r²SCAN with hybrid band edges run on a-B0.8Si0.2O1.6/Si3Ge interface (remark: a learned potential made the glass; this method failed its lab check) finished: electron barrier = 4.033 eV, hole barrier = 5.435 eV
DFT-r2SCAN run on As substituting for Si at the TiSi(010)/Si(110) interface, 1.59×10¹⁴ per cm² (remark: an idealized interface; this method failed its lab check) finished: electron barrier = 0.31 eV, hole barrier = 0.47 eV